First-principles data

At the r2SCAN level, CaWN3 in P1 shows a conventional cell volume (Z = 2) of 135.1 Å³.